Tm2Te5 (Cmcm) was studied in r2SCAN+rVV10, where its bulk modulus B0 equals 52 GPa.

Within r2SCAN, the (101) face of FeIr4 (I4/m) is found to have a surface energy of 2.87 J m-2.

MnCuAu5 (P4/mmm) was studied in r2SCAN, where its magnetic moment equals 0.00 Bohr magnetons per atom.

Within r2SCAN, an a-Sc0.5Ti0.5O1.27N0.32 gate dielectric on WS2 monolayer (remark: a learned potential made the glass; this method failed its lab check) is found to have a gate dielectric density of 3.667 g/cm³ and an optical permittivity of the dielectric of 5.221.

The (110) face of MgMnF4 (C2/c) (9.2 Å thick) was studied in HSE06, where its surface energy equals 0.55 J m-2.

Li3UN3 (I4mm) was studied in r2SCAN, where its bulk modulus B0 equals 81 GPa.

Within HSE06, the (100) surface of Ta4MoC4 (I4/m) (10.4 Å film) is found to have a calculated Eg of 0.00 eV.

rhombohedral RbSmS2(10-14) grown on tetragonal CdZnTe2(112) [zincblende (110)] was studied in r2SCAN+rVV10 with HSE06 band edges (remark: 4f levels left out), where its ΔEv (film relative to the substrate) equals -0.937 eV and its ΔEc (film relative to the substrate) equals 0.623 eV.

Within r2SCAN, the (011) face of m = 8 monophosphate tungsten bronze W4O10(PO4) (top layer 2 O, then 2 O and W2O2) is found to have a tensile surface stress τ averaged over in-plane directions of -0.9 N/m.

Within r2SCAN+rVV10, amorphous Al72Ti15Te13 oxide (remark: a learned potential made the glass) is found to have a constant-volume specific heat (harmonic approximation, 500 K) of 0.806 J/(g K) and a constant-volume specific heat (harmonic approximation, 600 K) of 0.845 J/(g K).

Within PBEsol, Ba2AuO2I (R-3m) is found to have a lowest optical-branch frequency at the BZ center (negative for an imaginary mode) of 41.94 cm-1, an orientationally averaged electronic relative permittivity εr,∞ of 4.200, an orientation-averaged phonon thermal conductivity at room temperature of 2.590 W m-1 K-1, a κL (⊥ c, 300 K) of 2.770 W m-1 K-1, a κph ∥ c at room temperature of 2.230 W m-1 K-1 and an orientation-averaged phonon thermal conductivity at room temperature for isotopically pure material of 2.594 W m-1 K-1.

Within r2SCAN with HSE06 band edges, a Mg substitutional on Al in ordered AgAlSe1.5S0.5 (C2) (growth conditions most conducive to defect formation) is found to have a defect formation energy of the 0 charge state for EF at the valence band edge of 1.30 eV and a defect formation energy of the -1 charge state for EF at the valence band edge of 1.50 eV.